Simulation summary

Within rev-vdW-DF2, CuGeAl2Te5 [P3m1, no. 156] is found to have a unit-cell volume of 228.8 Å³ and a number of atoms in the cell of 9.
BaCuGa [P213, no. 198] was studied in r²SCAN, where its unit-cell volume equals 307.8 Å³, its number of atoms in the cell equals 12 and its volume per atom equals 25.65 Å³.
K2ZnPH [I4mm, no. 107] was studied in r²SCAN, where its unit-cell volume (Z = 2) equals 297.5 Å³.
Within TM, ZrPtNi2Pd2 [Imm2, no. 44] is found to have a unit-cell volume of 171.5 Å³, a number of formula units Z of 2 and a volume per atom of 14.29 Å³.
Cr2CuC [Pmmn, no. 59] was studied in PET-OMat-S (machine-learned potential), where its unit-cell volume (Z = 2) equals 86.45 Å³ and its volume per atom equals 10.81 Å³.
Na2CaMgBr6 [R3] was studied in HSE06, where its unit-cell volume (hexagonal axes) equals 883.4 Å³ and its number of formula units Z equals 3.
Within r2SCAN+rVV10, caesium peroxide (Cs2O2) [Immm, no. 71] is found to have a unit-cell volume of 203.4 Å³ and a number of atoms in the cell of 8.
Within PBEsol, Sr6SeSTe4 [C2/m, no. 12] is found to have a unit-cell volume (Z = 2) of 797.9 Å³ and a volume per atom of 33.24 Å³.